Simulation summary

Q: What does r²SCAN give for Au2Ge2Mg2Sr (R-3m, No. 166)?
A: The distance to the convex hull is 34 meV atom⁻¹, the atomisation energy per atom is 3.41 eV/atom, the Fermi-level density of states is 0.29 per eV per atom, the unenhanced Sommerfeld coefficient γ is 4.83 mJ/(mol K²), the mass per unit volume is 7.34 g/cm³ and the SOC-corrected formation energy is -0.595 eV/atom.

Task: estimate the r²SCAN result for AsTe5Ti4 (C2/m, No. 12).
Answer: distance to the convex hull 71 meV atom⁻¹, atomisation energy per atom 4.12 eV/atom, Fermi-level density of states 0.45 per eV per atom, unenhanced Sommerfeld coefficient γ 10.6 mJ/(mol K²), mass per unit volume 6.16 g/cm³ and SOC-corrected formation energy -0.823 eV/atom

Task: estimate the r²SCAN result for GaMgNiPt (I-4m2, No. 119).
Answer: distance to the convex hull 91 meV atom⁻¹, atomisation energy per atom 4.29 eV/atom, Fermi-level density of states 0.29 per eV per atom, unenhanced Sommerfeld coefficient γ 2.76 mJ/(mol K²), mass per unit volume 10.43 g/cm³ and SOC-corrected formation energy -0.552 eV/atom

Q: What does r²SCAN+rVV10, harmonic give for Ag2CdSiTe4 (I-42m, No. 121)?
A: The ratio of upper to lower edge energy of the lowest-energy phonon gap with the r2SCAN meta-GGA (taken as 1 if gapless) is 2.05, the ZPVE (r²SCAN) is 23.2 meV atom⁻¹ and the r2SCAN phonon entropy Sph(298 K) is 361.6 J/(mol K).

Task: estimate the r²SCAN+rVV10 result for Ba6Se5Te (C2/m, No. 12).
Answer: vibrational contribution to the entropy at 50 K 97 J/(mol K), vibrational contribution to the entropy at 100 K 247 J/(mol K), vibrational contribution to the entropy at 200 K 437 J/(mol K), vibrational contribution to the entropy at 298 K 553 J/(mol K), vibrational contribution to the entropy at 600 K 761 J/(mol K) and vibrational contribution to the entropy at 1000 K 913 J/(mol K)

Task: estimate the r²SCAN result for the compound Au5Sn.
Answer: volume change vs. the unreacted elements -4.27 %, heat of formation -16.14 kJ/mol and energy above competing phases 21.06 kJ/mol

Q: What does r²SCAN give for Ir2La8Ru3 (C2/m, No. 12)?
A: The distance to the convex hull is 36 meV atom⁻¹, the atomisation energy per atom is 5.40 eV/atom, the Fermi-level density of states is 0.34 per eV per atom, the unenhanced Sommerfeld coefficient γ is 10.3 mJ/(mol K²), the mass per unit volume is 7.64 g/cm³ and the SOC-corrected formation energy is -0.420 eV/atom.

Q: What does r²SCAN give for CuIr (P4/nmm, No. 129)?
A: The distance to the convex hull is 56 meV atom⁻¹, the atomisation energy per atom is 5.45 eV/atom, the Fermi-level density of states is 0.65 per eV per atom, the unenhanced Sommerfeld coefficient γ is 3.08 mJ/(mol K²), the mass per unit volume is 16.38 g/cm³ and the SOC-corrected formation energy is 0.052 eV/atom.

Q: What does PBEsol+DMFT give for GeNbO4 (Cmmm, No. 65)?
A: The Sommerfeld parameter γ is 4.974 mJ/(mol K²).

Task: estimate the PBEsol+DMFT result for Au2MoTa (Pmmm, No. 47).
Answer: Sommerfeld parameter γ 9.220 mJ/(mol K²)

Task: estimate the r²SCAN+rVV10 result for Bi-IV (Cmce, No. 64).
Answer: distance to the convex hull 123 meV atom⁻¹, atomisation energy per atom 2.42 eV/atom, Fermi-level density of states 0.45 per eV per atom, unenhanced Sommerfeld coefficient γ 1.07 mJ/(mol K²), mass per unit volume 10.95 g/cm³ and SOC-corrected formation energy 0.141 eV/atom
In experiments on Bi (R-3m), the cohesive energy is 2.146 eV per atom (sublimation enthalpy at 298 K), the Sommerfeld coefficient is 0.008 mJ/(mol K²) and the density is 9.747 g/cm³ (293 K).

Task: estimate the r²SCAN result for La4RhPt (P21/m).
Answer: distance to the convex hull 38 meV atom⁻¹, atomisation energy per atom 5.20 eV/atom, Fermi-level density of states 1.00 per eV per atom, unenhanced Sommerfeld coefficient γ 14.16 mJ/(mol K²), mass per unit volume 7.94 g/cm³ and SOC-corrected formation energy -0.720 eV/atom

Task: estimate the r²SCAN result for BaBiO3 (R-3, No. 148).
Answer: distance to the convex hull 138 meV atom⁻¹, atomisation energy per atom 4.42 eV/atom, Fermi-level density of states 0.05 per eV per atom, unenhanced Sommerfeld coefficient γ 0.55 mJ/(mol K²), mass per unit volume 7.14 g/cm³ and SOC-corrected formation energy -1.760 eV/atom
Experimentally, BaBiO3 (orthorhombic) has a density of 7.88 g/cm³.

Q: What does PBEsol give for zinc-blende CGe?
A: The average linear CTE at room temperature is 3.490 ppm/K, the macroscopic Grüneisen parameter at room temperature is 0.843, the Cp (300 K) is 33.08 J/(mol K) and the S at 298.15 K is 28.82 J/(mol K).

Task: estimate the PBEsol result for Ta3Pt (Pm-3n).
Answer: frequency of the lowest Γ-point optical mode (negative values denote imaginary frequencies) 65.17 cm⁻¹, average linear CTE at room temperature 6.088 ppm/K, macroscopic Grüneisen parameter at room temperature 1.832, Cp (300 K) 100.32 J/(mol K) and S at 298.15 K 160.76 J/(mol K)

Q: What does r²SCAN give for AgAu10Sr (Pmmm, No. 47)?
A: The distance to the convex hull is 41 meV atom⁻¹, the atomisation energy per atom is 3.46 eV/atom, the Fermi-level density of states is 0.24 per eV per atom, the unenhanced Sommerfeld coefficient γ is 6.8 mJ/(mol K²), the mass per unit volume is 14.58 g/cm³ and the SOC-corrected formation energy is -0.227 eV/atom.

Q: What does r²SCAN+rVV10 give for amorphous Si56Mg44 oxynitride with 21% N (remark: a learned potential made the glass)?
A: The phonon entropy Sph (T = 300 K) is 1.70 k_B per atom and the zero-point energy is 94.2 meV atom⁻¹.

Q: What does r²SCAN+rVV10 give for melt-quenched amorphous SbSe (atomic ratio Sb:Se = 57:43) (remark: a learned potential made the glass)?
A: The phonon entropy Sph (T = 300 K) is 5.54 k_B per atom and the zero-point energy is 20.4 meV atom⁻¹.

Q: What does r²SCAN give for LaRh3Sn2 (P6mm)?
A: The distance to the convex hull is 0.0 meV atom⁻¹, the atomisation energy per atom is 5.22 eV/atom, the Fermi-level density of states is 0.29 per eV per atom, the unenhanced Sommerfeld coefficient γ is 4.14 mJ/(mol K²), the mass per unit volume is 9.33 g/cm³ and the SOC-corrected formation energy is -0.759 eV/atom.

Q: What does r²SCAN give for Cu3GaSn4Sr2 (P-4m2, No. 115)?
A: The distance to the convex hull is 34 meV atom⁻¹, the atomisation energy per atom is 3.49 eV/atom, the Fermi-level density of states is 0.37 per eV per atom, the unenhanced Sommerfeld coefficient γ is 8.8 mJ/(mol K²), the mass per unit volume is 6.65 g/cm³ and the SOC-corrected formation energy is -0.370 eV/atom.

Q: What does r²SCAN give for AgPt3 (P4/mmm, No. 123)?
A: The distance to the convex hull is 51 meV atom⁻¹, the atomisation energy per atom is 4.97 eV/atom, the Fermi-level density of states is 1.00 per eV per atom, the unenhanced Sommerfeld coefficient γ is 9.40 mJ/(mol K²), the mass per unit volume is 18.28 g/cm³ and the SOC-corrected formation energy is 0.010 eV/atom.

Task: estimate the r²SCAN result for Ba8BiIn2 (C2/m, No. 12).
Answer: distance to the convex hull 36 meV atom⁻¹, atomisation energy per atom 2.62 eV/atom, Fermi-level density of states 0.47 per eV per atom, unenhanced Sommerfeld coefficient γ 12.2 mJ/(mol K²), mass per unit volume 4.80 g/cm³ and SOC-corrected formation energy -0.495 eV/atom

Task: estimate the PBEsol+DMFT result for a (001) slab of NbPt3Ti2 (Imma, No. 74) (5.9 Å film).
Answer: Sommerfeld parameter γ 14.580 mJ/(mol K²)

Task: estimate the r²SCAN result for As2CoY6 (Imm2, No. 44).
Answer: distance to the convex hull 87 meV atom⁻¹, atomisation energy per atom 4.66 eV/atom, Fermi-level density of states 0.45 per eV per atom, unenhanced Sommerfeld coefficient γ 9.45 mJ/(mol K²) and mass per unit volume 5.53 g/cm³